Simulation summary

Task: estimate the r²SCAN result for O7 Ru1 Y3 (Amm2).
Answer: constant-volume heat capacity (Cv, 50 K) 32 J/(mol K), constant-volume heat capacity (Cv, 100 K) 89 J/(mol K), constant-volume heat capacity (Cv, 200 K) 174 J/(mol K), constant-volume heat capacity (Cv, 298 K) 216 J/(mol K), constant-volume heat capacity (Cv, 600 K) 256 J/(mol K) and constant-volume heat capacity (Cv, 1000 K) 267 J/(mol K)

Q: What does r²SCAN give for F6 Ga1 Mg1 (Fm$\bar{3}$m)?
A: The constant-volume heat capacity (Cv, 50 K) is 42.4 J/(mol K), the constant-volume heat capacity (Cv, 100 K) is 95.2 J/(mol K), the constant-volume heat capacity (Cv, 200 K) is 148.0 J/(mol K), the constant-volume heat capacity (Cv, 298 K) is 170.4 J/(mol K), the constant-volume heat capacity (Cv, 600 K) is 191.2 J/(mol K) and the constant-volume heat capacity (Cv, 1000 K) is 196.0 J/(mol K).

Task: estimate the r2SCAN+rVV10 result for mackinawite (FeS) (P4/nmm).
Answer: constant-volume heat capacity (Cv, 50 K) 9.6 J/(mol K), constant-volume heat capacity (Cv, 100 K) 23.2 J/(mol K), constant-volume heat capacity (Cv, 200 K) 39.0 J/(mol K), constant-volume heat capacity (Cv, 298 K) 44.4 J/(mol K), constant-volume heat capacity (Cv, 600 K) 48.4 J/(mol K) and constant-volume heat capacity (Cv, 1000 K) 49.4 J/(mol K)
Experimentally, FeS (pyrrhotite) has a heat capacity of 12.08 cal/(mol K) (298 K, iron-rich).

Q: What does r2SCAN+rVV10 give for Bi2 Ca2 Mg1 (Cmc2$_1$)?
A: The constant-volume heat capacity (Cv, 50 K) is 54.5 J/(mol K), the constant-volume heat capacity (Cv, 100 K) is 92.0 J/(mol K), the constant-volume heat capacity (Cv, 200 K) is 114.0 J/(mol K), the constant-volume heat capacity (Cv, 298 K) is 119.5 J/(mol K), the constant-volume heat capacity (Cv, 600 K) is 123.5 J/(mol K) and the constant-volume heat capacity (Cv, 1000 K) is 124.5 J/(mol K).